- Hf5In2C3 [R-3m]: DFT (r2SCAN) states at the Fermi level per eV per atom of its element (Hf 5d) 0.33, states at the Fermi level per eV per atom of its element (In 5s) 0.029, states at the Fermi level per eV per atom of its element (In 5p) 0.12, states at the Fermi level per eV per atom of its element (C 2p) 0.036
- La4AuIn3 [P4/mmm]: DFT (r2SCAN) states at the Fermi level per eV per atom of its element (La 5d) 1.06, states at the Fermi level per eV per atom of its element (La 4f) 0.11, states at the Fermi level per eV per atom of its element (Au 5d) 0.14, states at the Fermi level per eV per atom of its element (In 5s) 0.039, states at the Fermi level per eV per atom of its element (In 5p) 0.40
- La2CoSi2 [C2/m]: DFT (r2SCAN) states at the Fermi level per eV per atom of its element (La 5d) 0.35, states at the Fermi level per eV per atom of its element (La 4f) 0.041, states at the Fermi level per eV per atom of its element (Co 3d) 0.47, states at the Fermi level per eV per atom of its element (Si 3p) 0.17
- MnAu5Zn4 [P4/mmm]: DFT (r2SCAN) states at the Fermi level per eV per atom of its element (Mn 3d) 0.39, states at the Fermi level per eV per atom of its element (Au 5d) 0.059, states at the Fermi level per eV per atom of its element (Zn 3d) 0.005
- La5Pd2Au2 [Cmce]: DFT (r2SCAN) states at the Fermi level per eV per atom of its element (La 5d) 1.24, states at the Fermi level per eV per atom of its element (La 4f) 0.14, states at the Fermi level per eV per atom of its element (Pd 4d) 0.12, states at the Fermi level per eV per atom of its element (Au 5d) 0.079
- NbMo [Imma]: DFT (r2SCAN) states at the Fermi level per eV per atom of its element (Nb 4d) 0.50, states at the Fermi level per eV per atom of its element (Mo 4d) 0.38
- Sn2SbTe [R-3m]: r²SCAN+rVV10 states at the Fermi level per eV per atom of its element (Sn 5s) 0.21, states at the Fermi level per eV per atom of its element (Sn 5p) 0.25, states at the Fermi level per eV per atom of its element (Sb 5s) 0.021, states at the Fermi level per eV per atom of its element (Sb 5p) 0.64, states at the Fermi level per eV per atom of its element (Te 5s) 0.021, states at the Fermi level per eV per atom of its element (Te 5p) 0.58
- La3YPt4 [P-1]: DFT (r2SCAN) states at the Fermi level per eV per atom of its element (La 5d) 0.85, states at the Fermi level per eV per atom of its element (La 4f) 0.085, states at the Fermi level per eV per atom of its element (Y 4d) 0.79, states at the Fermi level per eV per atom of its element (Pt 5d) 0.11
- Hf2V4Cu3C3 [C2/c]: DFT (r2SCAN) states at the Fermi level per eV per atom of its element (Hf 5d) 0.68, states at the Fermi level per eV per atom of its element (V 3d) 1.18, states at the Fermi level per eV per atom of its element (Cu 3d) 0.21, states at the Fermi level per eV per atom of its element (C 2p) 0.090
- Nb2P5 [Pnma]: DFT (r2SCAN) states at the Fermi level per eV per atom of its element (Nb 4d) 0.88, states at the Fermi level per eV per atom of its element (P 3p) 0.18
- La8AsP3Te4 [R-3m]: r²SCAN+rVV10 states at the Fermi level per eV per atom of its element (La 5d) 0.68, states at the Fermi level per eV per atom of its element (La 4f) 0.092, states at the Fermi level per eV per atom of its element (As 4s) 0.002, states at the Fermi level per eV per atom of its element (As 4p) 0.065, states at the Fermi level per eV per atom of its element (P 3p) 0.056, states at the Fermi level per eV per atom of its element (Te 5s) 0.002
- Nb4Zn5 [I4/mmm]: DFT (r2SCAN) states at the Fermi level per eV per atom of its element (Nb 4d) 1.38, states at the Fermi level per eV per atom of its element (Zn 3d) 0.020
- Mg2Zr2Pd3 [R3m]: DFT (r2SCAN) states at the Fermi level per eV per atom of its element (Zr 4d) 0.71, states at the Fermi level per eV per atom of its element (Pd 4d) 0.15
- MnRuRh6 [P4/mmm]: DFT (r2SCAN) states at the Fermi level per eV per atom of its element (Mn 3d) 0.37, states at the Fermi level per eV per atom of its element (Ru 4d) 1.43, states at the Fermi level per eV per atom of its element (Rh 4d) 0.82
- HfFeAl [Amm2]: DFT (r2SCAN) states at the Fermi level per eV per atom of its element (Hf 5d) 0.71, states at the Fermi level per eV per atom of its element (Fe 3d) 0.63, states at the Fermi level per eV per atom of its element (Al 3p) 0.18
- Ni3Bi2S2 [R-3m]: DFT (r2SCAN) states at the Fermi level per eV per atom of its element (Ni 3d) 0.40, states at the Fermi level per eV per atom of its element (Bi 6s) 0.018, states at the Fermi level per eV per atom of its element (Bi 6p) 0.53, states at the Fermi level per eV per atom of its element (S 3p) 0.17
- LaY6Te8 [Fm-3m]: r²SCAN+rVV10 states at the Fermi level per eV per atom of its element (La 5d) 0.88, states at the Fermi level per eV per atom of its element (La 4f) 0.079, states at the Fermi level per eV per atom of its element (Y 4d) 0.64, states at the Fermi level per eV per atom of its element (Te 5s) 0.004, states at the Fermi level per eV per atom of its element (Te 5p) 0.067
- Zr5CoPt2 [Pbam]: DFT (r2SCAN) states at the Fermi level per eV per atom of its element (Zr 4d) 0.96, states at the Fermi level per eV per atom of its element (Co 3d) 0.32, states at the Fermi level per eV per atom of its element (Pt 5d) 0.22
- Hf3ZrBi4 [Pmmn]: r²SCAN+rVV10 states at the Fermi level per eV per atom of its element (Hf 5d) 0.72, states at the Fermi level per eV per atom of its element (Zr 4d) 0.72, states at the Fermi level per eV per atom of its element (Bi 6s) 0.029, states at the Fermi level per eV per atom of its element (Bi 6p) 0.34
- MnPdAuAl [F-43m]: DFT (r2SCAN) states at the Fermi level per eV per atom of its element (Mn 3d) 0.35, states at the Fermi level per eV per atom of its element (Pd 4d) 0.22, states at the Fermi level per eV per atom of its element (Au 5d) 0.091, states at the Fermi level per eV per atom of its element (Al 3p) 0.41
- C15b GdMgNi4: DFT (r2SCAN) states at the Fermi level per eV per atom of its element (Gd 5d) 0.21, states at the Fermi level per eV per atom of its element (Gd 4f) 0.019, states at the Fermi level per eV per atom of its element (Ni 3d) 0.58
- Mn6Fe7 [R-3m]: DFT (r2SCAN) states at the Fermi level per eV per atom of its element (Mn 3d) 0.34, states at the Fermi level per eV per atom of its element (Fe 3d) 0.49
- Nb2IrB2 [P4/mbm]: DFT (r2SCAN) states at the Fermi level per eV per atom of its element (Nb 4d) 1.14, states at the Fermi level per eV per atom of its element (Ir 5d) 0.70, states at the Fermi level per eV per atom of its element (B 2p) 0.10
- ZrVNi [Amm2]: DFT (r2SCAN) states at the Fermi level per eV per atom of its element (Zr 4d) 0.89, states at the Fermi level per eV per atom of its element (V 3d) 1.13, states at the Fermi level per eV per atom of its element (Ni 3d) 0.61